Computed values

When ZrP2O6F2 in P-3m1 is calculated with G₀W₀@r²SCAN (with r²SCAN's spin-orbit coupling added), the calculated lowest direct energy gap at the G0W0 level including spin–orbit interaction is 7.75 eV and the calculated direct QP gap minus fundamental QP gap (G_0W_0, SOC included) is 0.00 eV. We ran r²SCAN on Cs₂Pd₂PtSe₄ in #69 (ε_biax = -0.75% in the (010) plane) and found that its average volume per atom is 29.4 Å3/atom. When brannerite-type ZnV₂O₆ in #12 is calculated with r²SCAN, the Fröhlich polaron constant α of conduction electrons is 3.47, the e⁻ polaron binding energy is 223 meV, the electron effective mass including polaronic renormalisation is 6.2 m₀, the Fröhlich coupling constant α for holes is 2.61, the hole polaron stabilization energy is 173 meV and the m_pol (holes) is 2.7 m₀. When Rb₂LiInF₆ in #225 is calculated with r²SCAN, the In–F nearest-neighbor distance is 2.09 angstrom, the Li–F nearest-neighbor distance is 2.11 angstrom and the Rb–F nearest-neighbor distance is 2.96 angstrom. When a (112)-oriented surface of GaGe₂Sb in #122 is calculated with r²SCAN+rVV10, the surface energy σ is 0.79 J m-2. We ran r²SCAN on Sr₂Pd₃Si₅ in #72 and found that its Sr 4d partial density of states at the Fermi level per eV per Sr atom is 0.31, its Pd 4d partial density of states at the Fermi level per eV per Pd atom is 0.17 and its Si 3p partial density of states at the Fermi level per eV per Si atom is 0.33. When La₅NbN₆ in #12 is calculated with r²SCAN, the Nb–N nearest-neighbor distance is 2.21 angstrom and the La–N nearest-neighbor distance is 2.50 angstrom. When S on O's site next to interstitial O in beta-Ga2O3 in C2/m is calculated with PBE0, the transition level (0/-2) above E_v is 4.50 eV.